Mg2Ir5B2As (space group P4/mbm) by r2SCAN → E above hull 22 meV/atom, cohesive energy per atom 5.89 eV per atom, total DOS at the Fermi energy 0.27 per eV per atom, bare electronic specific heat coefficient γ 6.3 mJ/(mol K²), calculated density 14.05 g cm⁻³, energy of formation including the spin-orbit interaction -0.436 eV per atom
MgZrNi2 (space group Fm-3m) by PBEsol+DMFT → electronic heat capacity coefficient 7.884 mJ/(mol K²)
a-SiAlBaOxNy (Si:Al:Ba = 66:26:8, O:N = 66:34) by r²SCAN+rVV10 (remark: a learned potential made the glass) → phonon entropy at room temperature 1.65 k_B per atom, vibrational zero-point energy 99.8 meV/atom
Y3Ga3Cr2O12 (space group Ia-3d) by r²SCAN+U → C_V at 50 K 38 J/(mol K), C_V at 100 K 132 J/(mol K), C_V at 200 K 288 J/(mol K), C_V at 298 K 374 J/(mol K), C_V at 600 K 460 J/(mol K), C_V at 1000 K 484 J/(mol K)
Ta2VRu (space group P4/mmm) by r2SCAN → E above hull 14 meV/atom, cohesive energy per atom 7.06 eV per atom, total DOS at the Fermi energy 0.48 per eV per atom, bare electronic specific heat coefficient γ 4.56 mJ/(mol K²), calculated density 13.72 g cm⁻³, energy of formation including the spin-orbit interaction -0.350 eV per atom
Ba2MnZrO6 (space group Fm-3m) by r²SCAN+U → C_V at 50 K 30 J/(mol K), C_V at 100 K 86 J/(mol K), C_V at 200 K 165 J/(mol K), C_V at 298 K 202 J/(mol K), C_V at 600 K 235 J/(mol K), C_V at 1000 K 244 J/(mol K)
Ge2S3F2 (space group C2221) by PET-MAD, harmonic, on a structure that the potential relaxed and DFT didn't → edge ratio ν_high/ν_low of the lowest-lying vibrational band gap predicted by an ML potential (1 for a gapless spectrum) 1.23, zero-point energy from a machine-learned potential 48.5 meV/atom, MLIP vibrational entropy S_vib at 298 K 191.8 J/(mol K)
LaRh4Hg (space group F-43m) by PBEsol+DMFT → electronic heat capacity coefficient 24.912 mJ/(mol K²)
CaSeO4·2H2O (space group C2/c) by r²SCAN+rVV10 → entropy of lattice vibrations at 50 K 17 J/(mol K), entropy of lattice vibrations at 100 K 56 J/(mol K), entropy of lattice vibrations at 200 K 134 J/(mol K), entropy of lattice vibrations at 298 K 200 J/(mol K), entropy of lattice vibrations at 600 K 346 J/(mol K), entropy of lattice vibrations at 1000 K 470 J/(mol K); vs lab value: standard entropy = 53 cal/(mol K) for CaSeO4(H2O)2 (298 K)
Zr3AsP2 (space group P63/mmc) by r2SCAN → E above hull 38 meV/atom, cohesive energy per atom 5.93 eV per atom, total DOS at the Fermi energy 0.48 per eV per atom, bare electronic specific heat coefficient γ 6.78 mJ/(mol K²), calculated density 5.93 g cm⁻³
TiSi3O8 (space group Pmmm) by r2SCAN → lowest q = 0 optical phonon frequency ν_opt (minus sign if imaginary) 164.1 cm⁻¹, α_V/3 (300 K) 4.685 10⁻⁶/K, macroscopic Grüneisen parameter at room temperature 1.307, constant-pressure heat capacity at room temperature 183.2 J/(mol K), entropy S at T = 298.15 K 122.8 J/(mol K)
V2SSe3 (space group Pmm2) by PBEsol+DMFT → electronic heat capacity coefficient 30.282 mJ/(mol K²)